PBrCl4 (P4/nmm) was studied in r2SCAN+rVV10, where its cell volume V equals 331.8 Å³, its number of formula units Z equals 2 and its volume per atom equals 27.65 Å³.

zinc tin trioxide (ZnSnO3) (No. 38) was studied in rigid-ion Morse (force field), where its cell volume V equals 165.8 Å³, its number of atoms in the cell equals 10 and its volume per atom equals 16.58 Å³.

Pb3GeS4 (R-3m) was studied in BEEF-vdW, where its cell volume V (hexagonal axes, 24 atoms) equals 622.9 Å³ and its volume per atom equals 25.96 Å³.

Within rev-vdW-DF2, AgBa2 (No. 139) is found to have a cell volume V of 257.1 Å³ and a number of formula units Z of 2.

Within DFT (r2SCAN), Sn3AuTi5 (No. 46) is found to have a cell volume V (72 atoms) of 1341 Å³.

InSb3Te6 (No. 160) was studied in HSE06+D3, where its cell volume V (hexagonal axes) equals 895.8 Å³ and its number of formula units Z equals 3.

Within DFT-PBEsol, ordered Mg0.75Zn0.25S0.75Se0.25 (No. 25) is found to have a cell volume V of 179.8 Å³, a number of atoms in the cell of 8 and a volume per atom of 22.47 Å³.

Sn3ZrS7Se (No. 156) was studied in rVV10, where its cell volume V (Z = 1) equals 286.7 Å³ and its volume per atom equals 23.89 Å³.

Cu2RuCa (No. 160) was studied in DFT (r2SCAN), where its cell volume V (hexagonal axes, 12 atoms) equals 226.0 Å³.

Li4TcRhSi2 (P-4m2) was studied in DFT (r2SCAN), where its cell volume V (Z = 1) equals 106.2 Å³ and its volume per atom equals 13.27 Å³.

Within PET-OMAD-S (machine-learned potential), NbBiBa2O6 (No. 123) is found to have a cell volume V of 155.8 Å³ and a number of atoms in the cell of 10.

Within DFT (r2SCAN), Pr3Si2O8Cl (No. 15) is found to have a cell volume V (Z = 4) of 808.1 Å³.